PtZn₈Ga₂ (space group C2/m) was studied in r2SCAN meta-GGA, where its imaginary part of the interband dielectric function at 3 eV equals 13 and its imaginary part of the interband dielectric function at 5 eV equals 3.9.

TiRhGa₂ (space group Cmcm) was studied in r2SCAN meta-GGA, where its ħω_p (intraband, unscreened) equals 3.88 eV, its lowest principal unscreened plasma frequency equals 2.86 eV, its energy of the lowest plasmon mode equals 16.67 eV, its solar absorptance αs (opaque) equals 44 %, its visible light transmittance of a 10 nm film equals 26 % and its width of the energy range where the principal components of Re ε differ in sign equals 0.00 eV.

Negative charge carriers (e⁻) in ScV₃O₉ (space group C2/c) was studied in HSE06 with spin–orbit coupling, where its largest ratio of power factor to scattering time at 300 K equals 4.8 ×10¹⁰ W/(m K² s), its largest ratio of power factor to scattering time at 600 K equals 8.9 ×10¹⁰ W/(m K² s) and its largest ratio of power factor to scattering time at 900 K equals 11 ×10¹⁰ W/(m K² s).

Cr₂(CN₂)₃ (space group R-3c) (300 K) was studied in r2SCAN meta-GGA, where its cubic-to-harmonic force ratio in percent at classical thermal displacements equals 15.

Ba₄Nb₂TeO₁₂ (space group R3m) (600 K) was studied in r2SCAN meta-GGA, where its intragrain lattice thermal conductivity along a for a grain size of 100 nm equals 1.5 W/(m·K), its lattice contribution to the thermal conductivity along b within one grain of size 100 nm equals 1.5 W/(m·K) and its lattice thermal conductivity along the c axis within a single 100 nm grain equals 1.0 W/(m·K).

CaPd2Si2 (space group P4/nmm) was studied in r2SCAN meta-GGA, where its imaginary part of the interband dielectric function at 3 eV equals 4.9 and its imaginary part of the interband dielectric function at 5 eV equals 6.2.

A neutral Mg vacancy in SrMg2Ag (space group Cmcm) (Mg-rich) was studied in r2SCAN meta-GGA, where its unrelaxed defect formation energy equals 1.21 eV and its total magnetic moment change ΔM equals 0.0 Bohr magnetons.

a ZrGa contact to GaP (110) was studied in r2SCAN meta-GGA, where its interfacial energy equals 0.14 J m⁻².